AgSeO2F (P21/m, no. 11) / hybrid DFT (HSE06) / cell volume V: 169.0 Å³ / number of formula units Z: 2
Rb3In2Sb3 (Cmcm) / r2SCAN+rVV10 / unit-cell volume: 1171 Å³ / number of atoms in the cell: 32
Cu2WMoO8 (P1, no. 1) / DFT (r2SCAN) / unit cell volume: 133.4 Å³ / number of formula units Z: 1 / volume per atom: 11.12 Å³
Mn2PtTe3I2 (P-3m1) / r2SCAN+rVV10 / unit cell volume (Z = 2): 476.6 Å³ / volume per atom: 29.79 Å³